formula  space group  system  theory  result
strontium lanthanum silicide SrLaSi4  I-4m2  -  r2SCAN with the coupling to phonons  Sommerfeld constant from r2SCAN with any spin-orbit coupling correction included 6.07 mJ/(mol K²)
copper indium sulfide CuIn2S4  Fd-3m  spin-orbit: if heavy  r2SCAN with the coupling to phonons  Sommerfeld constant from r2SCAN with any spin-orbit coupling correction included 11.07 mJ/(mol K²)
alpha-La3Al11  -  -  r2SCAN with the coupling to phonons  Sommerfeld constant from r2SCAN with any spin-orbit coupling correction included 10.86 mJ/(mol K²)
Ba-Pd-In compound Ba2PdIn3  Cm  -  r2SCAN with the coupling to phonons  Sommerfeld constant from r2SCAN with any spin-orbit coupling correction included 4.82 mJ/(mol K²)
Zr5As2Te4  R-3m  -  Eliashberg theory (on r2SCAN's linear response, with PBEsol's spin-orbit correction)  Sommerfeld constant from r2SCAN with any spin-orbit coupling correction included 13.95 mJ/(mol K²); superconducting transition temperature from anisotropic Eliashberg theory in r2SCAN, including any correction for spin-orbit coupling 0.2 K; electron-phonon coupling constant λ 0.38; isotropic Eliashberg T_c (r2SCAN, SOC-corrected where applicable) 0.2 K; clean-limit London penetration depth (r2SCAN, with any spin-orbit correction) 120 nm; coherence length ξ of the defect-free superconductor from r2SCAN, with any correction for spin-orbit interaction 1957 nm
magnesium scandium sulfide MgSc2S3  P-3m1  -  r2SCAN with the coupling to phonons  Sommerfeld constant from r2SCAN with any spin-orbit coupling correction included 9.72 mJ/(mol K²)
CrB-type vanadium monoboride  -  -  r2SCAN with the coupling to phonons  Sommerfeld constant from r2SCAN with any spin-orbit coupling correction included 1.63 mJ/(mol K²)
CsSi2  P-3m1  spin-orbit: if heavy  r2SCAN with the coupling to phonons  Sommerfeld constant from r2SCAN with any spin-orbit coupling correction included 2.96 mJ/(mol K²)
Nb4CP3  P6_3/mmc  spin-orbit: if heavy  r2SCAN with the coupling to phonons  Sommerfeld constant from r2SCAN with any spin-orbit coupling correction included 6.44 mJ/(mol K²)
La-Zn-Ga compound LaZnGa3  I4mm  spin-orbit: if heavy  r2SCAN with the coupling to phonons  Sommerfeld constant from r2SCAN with any spin-orbit coupling correction included 3.56 mJ/(mol K²)
Sc4Ni2InSi4  C2/m  -  r2SCAN with the coupling to phonons  Sommerfeld constant from r2SCAN with any spin-orbit coupling correction included 10.70 mJ/(mol K²)
La4Mg  I4/m  spin-orbit: if heavy  r2SCAN with the coupling to phonons  Sommerfeld constant from r2SCAN with any spin-orbit coupling correction included 40.63 mJ/(mol K²)
Nb-Be-Zn compound Nb5BeZn2  I4/mcm  spin-orbit: if heavy  r2SCAN with the coupling to phonons  Sommerfeld constant from r2SCAN with any spin-orbit coupling correction included 25.18 mJ/(mol K²)
niobium molybdenum carbide Nb2Mo2C3  C2/m  spin-orbit: if heavy  r2SCAN with the coupling to phonons  Sommerfeld constant from r2SCAN with any spin-orbit coupling correction included 13.88 mJ/(mol K²)
barium cadmium germanide BaCd4Ge2  Cmmm  -  r2SCAN with the coupling to phonons  Sommerfeld constant from r2SCAN with any spin-orbit coupling correction included 6.04 mJ/(mol K²)
Na-Ba-Pd compound Na2Ba3Pd  Cmmm  -  r2SCAN with the coupling to phonons  Sommerfeld constant from r2SCAN with any spin-orbit coupling correction included 11.45 mJ/(mol K²)
La-Ni-Al compound LaNi2Al3  P6/mmm  spin-orbit: if heavy  r2SCAN with the coupling to phonons  Sommerfeld constant from r2SCAN with any spin-orbit coupling correction included 13.17 mJ/(mol K²)
zirconium tantalum carbide ZrTaC2  R-3m  -  Eliashberg theory (on r2SCAN's linear response, with PBEsol's spin-orbit correction)  Sommerfeld constant from r2SCAN with any spin-orbit coupling correction included 4.09 mJ/(mol K²); superconducting transition temperature from anisotropic Eliashberg theory in r2SCAN, including any correction for spin-orbit coupling 4.6 K; electron-phonon coupling constant λ 0.59; T_c (isotropic Migdal–Eliashberg) 4.4 K; spread of the SC gap Δ(k) over the FS (r2SCAN, incl. any SOC correction) 30 %; clean-limit London penetration depth (r2SCAN, with any spin-orbit correction) 40 nm
zirconium oxide Zr5O2  C2/c  -  r2SCAN with the coupling to phonons  Sommerfeld constant from r2SCAN with any spin-orbit coupling correction included 7.18 mJ/(mol K²)
Li5Ba3Cu2  P4/mbm  -  r2SCAN with the coupling to phonons  Sommerfeld constant from r2SCAN with any spin-orbit coupling correction included 13.93 mJ/(mol K²)
yttrium zirconium nitride YZr3N4  R-3m  spin-orbit: if heavy  r2SCAN with the coupling to phonons  Sommerfeld constant from r2SCAN with any spin-orbit coupling correction included 9.49 mJ/(mol K²)